Computed values

compound	symmetry	case	functional	result
K$_2$ZnSe$_2$	Ibam	-	r2SCAN+rVV10	hull distance 0.0 meV atom⁻¹; cohesive energy per atom 3.01 eV per atom; volumetric mass density 3.49 g/cm³
Mg$_2$CdHgSe$_4$	Pm	+1% (100) biaxial strain	r²SCAN	longest Hg bond length in the first coordination shell 3.198 angstrom; perpendicular strain ε$_⊥$ along the (100) normal -0.841 %
La$_7$Al	Fm$\bar{3}$m	-	r²SCAN	volume per atom 33.1 Å³ per atom
ScZrIr2Ga4	Amm2	-	r²SCAN	EFG V$_{zz}$ (Sc) -3.66 ×10²¹ V/m²; η of the EFG at Sc 0.69; magnitude of e²qQ/h at the Sc site 19.5 MHz; highest ν$_{NQR}$(Sc) 3.97 MHz; EFG V$_{zz}$ (Zr) -8.88 ×10²¹ V/m²; η of the EFG at Zr 0.65
Mg$_6$SnO$_8$	Fm$\bar{3}$m	neutral Va$_\text{Sn}$, tin chemical potential at its upper limit	r²SCAN	formation energy of the unrelaxed defect 9.99 eV; total magnetic moment change ΔM 4 Bohr magnetons
Ni$_8$RuS$_8$	Fm$\bar{3}$m	-	r²SCAN	bandwidth of spin-wave excitations 154 meV
Li4Pd3PtO8	C2/m	-	r²SCAN	enthalpy of formation -1.19 eV per atom
Ti$_5$WCo$_4$	P4/mmm	-	GGA-PBEsol	enthalpy of formation -0.32 eV per atom
GeSi$_2$	Imma	-2% (001) biaxial strain	GGA-PBEsol	volume per atom 20.3 Å³ per atom
Sr5Nb4O15	P-3m1	-	r²SCAN	Bader partial charge averaged over Sr sites 1.65 e; Bader partial charge averaged over Nb sites 2.82 e; Bader partial charge averaged over O sites -1.30 e
titanium dibromide	P$\bar{3}$m1	-	r2SCAN+U+rVV10	hole effective mass m$_h$* in the (001) plane 4.6 m0
SrCaAgZn	Amm2	-	r²SCAN	G 13.0 GPa; Young's modulus of elasticity 34.3 GPa; Poisson's ratio 0.32; volumetric mass density 4.29 g/cm³; bulk modulus (K) 30.7 GPa; Ranganathan–Ostoja-Starzewski anisotropy index 0.53
Ca$_2$(O$_2$)F$_2$	C2/m	-	r²SCAN	volume per atom 13.1 Å³ per atom
hexagonal MnPtGa	-	-	revPBE	enthalpy of formation -0.48 eV per atom
Na$_2$RaFeV$_2$O$_8$	C2/m	-	r2SCAN+U	per-atom electron population of the occupied Fe(3d) states 6.1; band center ε_3d − E$_{VBM}$ of occupied Fe states -3.77 eV; per-atom electron population of the occupied V(3d) states 3.0; band center ε_3d − E$_{VBM}$ of occupied V states -5.09 eV; per-atom electron population of the occupied O(2p) states 5.0; band center ε_2p − E$_{VBM}$ of occupied O states -4.13 eV
Ti$_2$Cu$_3$Al	P6$_3$/mmc	(10$\bar{1}$0)-oriented surface	r²SCAN	WF 3.96 eV
tetragonal barium hydride iodide (001) with a silica(100) (P4$_1$2$_1$2) overlayer, coincidence cell 2	-	-	r2SCAN+rVV10	shortest interatomic distance across the interface 2.46 angstrom
Y$_3$Rh$_9$Sn$_3$Si$_2$	P$\bar{6}$2m	n-type carriers	HSE06+SOC	thermoelectric power at 900 K and a carrier density of 1e+18 cm⁻³ -12 μV K⁻¹; thermoelectric power at 900 K and a carrier density of 1e+19 cm⁻³ -12 μV K⁻¹; thermoelectric power at 900 K and a carrier density of 1e+20 cm⁻³ -13 μV K⁻¹; thermoelectric power at 900 K and a carrier density of 1e+21 cm⁻³ -23 μV K⁻¹
BiAt	C2/m	-	r2SCAN+D3(BJ)	a-axis lattice constant 15.07 angstrom; b-axis length 4.428 angstrom; lattice constant c 10.75 angstrom
YAuTe$_2$	Cm	-	r2SCAN+rVV10	hull distance 58 meV atom⁻¹; cohesive energy per atom 4.31 eV per atom; volumetric mass density 7.75 g/cm³; E$_{form}$ (SOC) -1.010 eV per atom
BNbO$_4$	F$\bar{4}$3m	+2% (001) biaxial strain	GGA-PBEsol	lowest zone-center optical phonon frequency (negative if imaginary) 69.21 cm-1; one-third of the trace of the high-frequency dielectric tensor 2.841; zero-frequency electronic refractive index (directional average) 1.685; double refraction (n$_e$ − n$_o$) -0.036
Y$_3$Sb$_5$O$_{12}$	I$\bar{4}$3m	-	r²SCAN	CBM effective mass 3.20 m0
RbPdCr2O8	P-3	-	r²SCAN	density-of-states mass of conduction electrons 6.7 m0; N$_C$ (300 K) 4.3e+20 cm⁻³; gap to the next-higher conduction band in the same spin channel 0.15 eV; effective mass of holes 5.5 m0; m$_h$* (DOS) 7.4 m0; effective density of states in the valence band at 300 K 5e+20 cm⁻³
GeBi$_2$Sb$_2$Te$_7$	P3m1	-	SCAN	calculated minimum direct energy gap 0.414 eV